MoOCl2 [C2/m, monoclinic] / r2SCAN+rVV10 / volume of the conventional unit cell (Z = 4) 303.0 Å³ / volume per atom 18.94 Å³
cubic LaTiO3 / r²SCAN / volume of the conventional unit cell (Z = 1) 61.17 Å³
Ca2TiO4 [P4122] / r²SCAN / volume of the conventional unit cell 380.9 Å³ / number of formula units Z 4
LiGaSeS [I2_12_12_1, orthorhombic] / GGA-PBEsol / volume of the conventional unit cell (16 atoms) 340.0 Å³
LaYRu2Co2B4 [C222] / r²SCAN / volume of the conventional unit cell (Z = 2) 278.3 Å³
BaLa2CdS5 [I4/mcm, tetragonal] / GGA-PBEsol / volume of the conventional unit cell (36 atoms) 883.7 Å³
Mg3CdS4 [Pm-3m, cubic] / r2SCAN+rVV10 / volume of the conventional unit cell 145.6 Å³ / number of formula units Z 1 / volume per atom 18.20 Å³
Hf3ZrS8 [Pm, monoclinic] / r2SCAN+D3(BJ) / volume of the conventional unit cell 272.4 Å³ / number of formula units Z 1 / volume per atom 22.70 Å³
VGaO3 [R-3, rhombohedral] / GGA-PBEsol / volume of the conventional unit cell (hexagonal axes) 294.1 Å³ / number of atoms in the cell 30
ordered Cd0.4Zn0.6O [Cm, monoclinic] / r²SCAN / volume of the conventional unit cell 267.1 Å³ / number of atoms in the cell 20
Sc2Mg [I4/mmm, tetragonal] / GGA-PBEsol / volume of the conventional unit cell 139.9 Å³ / number of atoms in the cell 6 / volume per atom 23.31 Å³
ordered Ba0.5Sr0.5F [C2/m, monoclinic] / r2SCAN+SOC / volume of the conventional unit cell 227.1 Å³ / number of atoms in the cell 8 / volume per atom 28.39 Å³
Cs2AgBiBr6 [Fm-3m] / MACE-MPA-0 (machine-learned potential) / volume of the conventional unit cell 1532 Å³ / number of formula units Z 4
In2Al3P3S3 [Pmm2] / PET-OMat-S (machine-learned potential) / volume of the conventional unit cell (11 atoms) 262.4 Å³ / volume per atom 23.86 Å³
MgLaCu2 [P6_3/mmc, hexagonal] / GGA-PBEsol / volume of the conventional unit cell 159.7 Å³ / number of atoms in the cell 8
Ni [P63/mmc] / r²SCAN / volume of the conventional unit cell (4 atoms) 42.27 Å³